Computed values

SbGaO₂S (P4mm); HSE06; unit-cell volume 77.07 Å³; number of formula units Z 1; volume per atom 15.41 Å³